AgRh [P4/mmm] by DFT (PBEsol) (remark: doubtful; another spin order may be lower) => magnetic moment per formula unit 0.62 μB
Nb6InAl [Pm-3] by DFT (r2SCAN) => magnetic moment 0.00 μB per formula unit
KBaInP2 [Cmc21] by DFT (PBE) => net magnetic moment 0.00 μB per formula unit
CrH₇Nb [C2/c] by DFT (r2SCAN) => net magnetic moment 0.00 μB/formula unit
molybdenum(III) fluoride (MoF₃) [R3̄c] by DFT (r2SCAN) => net magnetic moment 0.00 μB per formula unit
Rb2ThH6 [P-62m] by DFT (r2SCAN) => total magnetic moment 0.00 μB per formula unit
BFeO₄Pb [Pnma] by BLYP (remark: in its own antiferromagnetic order) => magnetic moment 0.00 μB per formula unit
BeNa₂S₄Sn [I4̄] by DFT (r2SCAN) => magnetic moment 0.00 μB per formula unit
Ba₂H₅O₁₀P₃ [P1] by DFT (r2SCAN) => magnetic moment 0.00 μB per formula unit
CaO₆Rh₂Sr [C2/m] by DFT (PBEsol) (remark: another spin order may be lower) => magnetic moment 1.35 μB per formula unit
α-beryllium dichloride by HSE06+D3 => total magnetization per formula unit 0.00 Bohr magnetons
Y4Ge [I4/mmm] by DFT (r2SCAN) => total magnetic moment per formula unit 0.00 μB
Zr3NbFe8 [R3m] by DFT (r2SCAN) => total spin moment per formula unit 14.65 μB
AgO₆TaTe [P312] by DFT (r2SCAN) => total spin moment 0.00 μB/formula unit
Ba2FeNi2N2 [Cmce] by DFT (r2SCAN) => total magnetic moment 0.00 μB per formula unit
Ca3SbN [Pm-3m] by r2SCAN+rVV10 => magnetic moment 0.00 μB per formula unit
O₆SrW₂ [P4/mmm] by DFT (r2SCAN) => net moment per formula unit 0.00 μB
CoFeO₈W₂ [P2] by PBE+U (remark: another spin order may be lower) => net moment per formula unit 7.00 μB
BeMgO₄Si [R3] by DFT (r2SCAN) => total magnetic moment per formula unit 0.00 μB
Cr₂MnO₈Sr [P3̄m1] by r2SCAN+U => total magnetic moment 5.00 μB per formula unit
h-RuScSi by DFT (r2SCAN) => total magnetic moment 0.00 μB per formula unit
CsGa₂S₄Tl [C2/c] by DFT (r2SCAN) => net magnetic moment 0.00 μB/formula unit
tantalum disilicide (TaSi₂) [I4/mmm] by DFT (r2SCAN) => net magnetic moment 0.00 μB/formula unit
AcNaSe₄Si [Ama2] by DFT (r2SCAN) => total spin moment 0.00 μB/formula unit